When Ge on the La site in LBGO stillwellite (P3_1, #144) is calculated with r²SCAN with HSE06 band edges, the transition level above valence band (+1/-1) is 2.01 eV and the transition level below conduction band (+1/-1) is 4.08 eV.

We ran HSE06 on Ge incorporated on the P sublattice in AgP15 (P-1, #2) (Wyckoff position 2i (0.37, 0.55, 0.63)) and found that its transition level above valence band (+1/0) is 0.04 eV, its transition level below conduction band (+1/0) is 1.61 eV, its transition level above valence band (0/-1) is 0.63 eV and its transition level below conduction band (0/-1) is 1.02 eV.

When the Sn self-interstitial in orthorhombic strontium tin oxide (Pnma, #62) is calculated with DD-RSH-CAM (remark: further charges may be stable), the transition level above valence band (+4/+2) is 3.16 eV, the transition level below conduction band (+4/+2) is 1.69 eV, the transition level above valence band (+2/+1) is 4.77 eV, the transition level below conduction band (+2/+1) is 0.08 eV, the transition level above valence band (+1/0) is 4.83 eV and the transition level below conduction band (+1/0) is 0.02 eV.

When As on the Ho site in HoAsO4 (holmium(III) arsenate) (I4_1/amd, #141) is calculated with r²SCAN with HSE06 band edges (remark: further charges may be stable; 4f levels left out), the transition level above valence band (+2/+1) is 0.73 eV, the transition level below conduction band (+2/+1) is 5.35 eV, the transition level above valence band (+1/0) is 1.11 eV and the transition level below conduction band (+1/0) is 4.96 eV.